{"formula": "AgIn4AlSe8", "sg": "P-42m", "xc": "r²SCAN", "unit-cell volume (Z = 1) [Å³]": 398.7}
{"formula": "FeRh4", "sg": "I4/mmm, no. 139", "xc": "MACE-MPA-0 (machine-learned potential)", "remark": "not the ground state", "volume of the conventional unit cell [Å³]": 138.7, "number of atoms in the cell": 10}
{"formula": "SnMoO4", "sg": "I41md", "xc": "GGA-PBEsol", "unit cell volume (Z = 4) [Å³]": 282.6}
{"formula": "WC-type ruthenium monoboride", "xc": "r²SCAN", "volume of the conventional unit cell (Z = 1) [Å³]": 20.11}
{"formula": "KInO2", "sg": "P63/mmc", "xc": "r²SCAN", "cell volume V [Å³]": 116.3, "number of atoms in the cell": 8}
{"formula": "As2S2Te", "sg": "C2/m, no. 12", "xc": "rev-vdW-DF2", "unit-cell volume [Å³]": 481.6, "number of formula units Z": 4, "volume per atom [Å³]": 24.08}
{"formula": "wurtzite aluminium antimonide", "xc": "LDA", "unit cell volume (Z = 2) [Å³]": 115.1, "volume per atom [Å³]": 28.78}
{"formula": "As27CaGa25Sn", "sg": "R3m, no. 160", "xc": "r2SCANh", "unit-cell volume (hexagonal axes) [Å³]": 3760, "number of atoms in the cell": 162}
{"formula": "Ca2Co2Mg", "sg": "Immm, no. 71", "xc": "HSE", "remark": "doubtful", "volume of the unit cell (10 atoms) [Å³]": 242.3}
{"formula": "NaCaAgO2", "sg": "I4mm", "xc": "LAK", "volume of the unit cell (10 atoms) [Å³]": 152.2}
{"formula": "CoNi4Cu3", "sg": "Cmm2", "xc": "EAM (force field)", "conventional cell volume [Å³]": 180.0, "number of atoms in the cell": 16, "volume per atom [Å³]": 11.25}
{"formula": "Ge7Si", "sg": "Cmm2", "xc": "PET-OMat-S (machine-learned potential)", "unit cell volume [Å³]": 748.7, "number of atoms in the cell": 32, "volume per atom [Å³]": 23.40}